First-principles data

* InGa3PAs3 (Pm, no. 6): PET-OMat-S (machine-learned potential) volume of the conventional unit cell 196.0 Å³, number of formula units Z 1
* Rb2NaInCl4 (P2/m): r2SCAN meta-GGA volume of the conventional unit cell 253.9 Å³, number of formula units Z 1, volume per atom 31.74 Å³
* AlSnSe2 (I4/mcm): r2SCAN meta-GGA volume of the conventional unit cell 424.1 Å³, number of formula units Z 4
* RuSi2 (Fm-3m, no. 225): DFT (PBE) volume of the conventional unit cell 184.0 Å³, number of formula units Z 4, volume per atom 15.33 Å³
* wurtzite cadmium(II) selenide (P6_3mc, no. 186): bond-order (force field) volume of the conventional unit cell (Z = 2) 110.4 Å³
* sodium antimony hexafluoride (Fm-3m, no. 225): DFT (PBEsol) volume of the conventional unit cell 598.5 Å³, number of formula units Z 4
* Co3Ga3Ge (R-3m): r2SCAN meta-GGA volume of the conventional unit cell (hexagonal axes) 271.9 Å³, number of atoms in the cell 21, volume per atom 12.95 Å³
* Ga4P3As (Amm2): DFT (PBEsol) volume of the conventional unit cell (16 atoms) 331.4 Å³